Computed values

[DFT (r2SCAN)] NbIrGa5 (P4/mmm): volume = 16.3 Å³ per atom